Calculated properties

Crystal; Space group; Case; Theory; Remark; Result
tetragonal hafnia; P4_2/nmc; missing Hf atom (v_Hf); r²SCAN with HSE06 band edges; -; "transition level above valence band (+2/+1) 0.90 eV; transition level below conduction band (+2/+1) 5.47 eV"
a-Ta2O5; -; Os-for-Ta substitution (Os_Ta), site-averaged; r2SCAN; "the same calculation in HSE06 failed its lab check; a learned potential made the glass"; "transition level above valence band (+1/0) 1.63 eV; transition level above valence band (0/-1) 2.43 eV; transition level above valence band (-1/-2) 2.94 eV; transition level above valence band (-2/-3) 3.40 eV"
tetragonal B2C2Ca; I4/mcm; Ca self-interstitial (Ca_i); r²SCAN with HSE06 band edges; further charges may be stable; "transition level above valence band (+2/+1) 0.90 eV; transition level below conduction band (+2/+1) 0.10 eV; transition level above valence band (+1/0) 0.97 eV; transition level below conduction band (+1/0) 0.03 eV"
tetragonal zinc aluminum telluride; I-4; missing Te atom (v_Te); HSE06; -; "transition level above valence band (+2/0) 0.66 eV; transition level below conduction band (+2/0) 1.78 eV; transition level above valence band (0/-2) 1.73 eV; transition level below conduction band (0/-2) 0.71 eV"
aluminum nitride; -; S-for-N substitution complexed with a Sc-for-Al substitution (S_N–Sc_Al); PBE0; at or just beyond a band edge in HSE06; "transition level above valence band (0/-1) 6.08 eV; transition level below conduction band (0/-1) 0.24 eV"
AgMgVO4; Pnma; Tb on Ag's site; r²SCAN with HSE06 band edges; "further charges may be stable; 4f levels left out"; "transition level above valence band (+2/+1) 2.50 eV; transition level below conduction band (+2/+1) 1.31 eV; transition level above valence band (+1/0) 2.79 eV; transition level below conduction band (+1/0) 1.03 eV"
Lu2Ge2O7; P-1; interstitial H; r²SCAN with HSE06 band edges; -; "transition level above valence band (+1/-1) 3.64 eV; transition level below conduction band (+1/-1) 1.66 eV"
monoclinic lithium hafnate; C2/c; Hf antisite on the Li site (Hf_Li), at (0, 0.24, 0.25) on a 4e lattice site; HSE06; -; "transition level above valence band (+3/+1) 4.97 eV; transition level below conduction band (+3/+1) 1.05 eV"
wurtzite BeO; P63mc; vacancy of Be next to a vacancy of Be; HSE06; "v_Be–v_Be(-3) may not be converged; v_Be–v_Be can rearrange into a lower defect"; "transition level above valence band (-2/-3) 2.89 eV; transition level below conduction band (-2/-3) 6.69 eV"
monoclinic LuO6Y3; C2; missing O atom (v_O), multiplicity 4, Wyckoff letter c, fractional position 0.14, 0.38, 0.26; r²SCAN with HSE06 band edges; -; "transition level above valence band (+2/+1) 3.00 eV; transition level below conduction band (+2/+1) 2.59 eV; transition level above valence band (+1/0) 4.12 eV; transition level below conduction band (+1/0) 1.48 eV; transition level above valence band (0/-1) 5.33 eV; transition level below conduction band (0/-1) 0.27 eV"
HfZrO4; P21; interstitial H; r²SCAN with HSE06 band edges; further charges may be stable; "transition level above valence band (+1/-1) 3.90 eV; transition level below conduction band (+1/-1) 1.81 eV"
monoclinic IGZO; P2/m; Si-for-Ga substitution complexed with a Sn-for-Ga substitution (Si_Ga–Sn_Ga), ordered alloy; PBE0; at or just beyond a band edge in HSE06; "transition level above valence band (+2/0) 3.42 eV; transition level below conduction band (+2/0) 0.26 eV"
cubic ordered In0.875Ga0.125P; F-43m; Si-for-Ga substitution (Si_Ga); HSE06; -; "transition level above valence band (+1/0) 1.41 eV; transition level below conduction band (+1/0) 0.00 eV"
monoclinic wolframite scandium niobate; -; Zr-for-Sc substitution (Zr_Sc); HSE06; further charges may be stable; "transition level above valence band (+1/0) 4.45 eV; transition level below conduction band (+1/0) 0.76 eV"
tetragonal Be2N2Sr; I4/mcm; missing Sr atom (v_Sr); r²SCAN with HSE06 band edges; further charges may be stable; "transition level above valence band (-1/-2) 0.80 eV; transition level below conduction band (-1/-2) 2.26 eV"
Li7NbO6; R3; W on Nb's site; HSE06; The perfect crystal gains by a distortion that a defect or a carrier set off in another calculation, so it is probably unstable at 0 K, and these numbers are for the undistorted form; "transition level above valence band (+1/0) 3.72 eV; transition level below conduction band (+1/0) 1.64 eV; transition level above valence band (0/-1) 4.65 eV; transition level below conduction band (0/-1) 0.71 eV"
hexagonal lanthana; -; missing O atom (v_O), 2d site at (1/3, 2/3, 0.65); DD-RSH-CAM; further charges may be stable; "transition level above valence band (+2/+1) 4.54 eV; transition level below conduction band (+2/+1) 1.76 eV; transition level above valence band (+1/0) 5.12 eV; transition level below conduction band (+1/0) 1.17 eV"
amorphous Si3N4; -; Ca on Si's site, mean over sites; HSE06; "this method failed its lab check in oxides; a learned potential made the glass"; "transition level above valence band (0/-1) 1.55 eV; transition level below conduction band (0/-1) 2.65 eV; transition level above valence band (-1/-2) 1.19 eV; transition level below conduction band (-1/-2) 3.02 eV"
amorphous HfAl2O5; -; interstitial O, mean over sites; HSE06; "this method failed its lab check; a learned potential made the glass"; "transition level above valence band (0/-1) 2.12 eV; transition level below conduction band (0/-1) 3.61 eV; transition level above valence band (-1/-2) 1.57 eV; transition level below conduction band (-1/-2) 4.16 eV; transition level above valence band (0/-2) 1.85 eV; transition level below conduction band (0/-2) 3.88 eV"
a-SnO2; -; Ge-for-Sn substitution (Ge_Sn), site-averaged; HSE06; "this method failed its lab check; a learned potential made the glass; only 2 of 6 sites gave a value"; "transition level above valence band (0/-2) 3.54 eV; transition level below conduction band (0/-2) -1.16 eV"
InGa3N4; Cm; Si on Ga's site, site 2a at 0.5 0 0.5; r²SCAN with HSE06 band edges; further charges may be stable; "transition level above valence band (+1/0) 2.16 eV; transition level below conduction band (+1/0) 0.02 eV"